{"compound": "Mg3Zn2S3Se2", "space_group": "R3m", "method": "r²SCAN", "volume of the unit cell (hexagonal axes) [Å³]": 682.6, "number of formula units Z": 3, "volume per atom [Å³]": 22.75}
{"compound": "VNbO₅", "space_group": "Cm", "method": "optB88-vdW", "volume of the unit cell [Å³]": 186.6, "number of atoms in the cell": 14}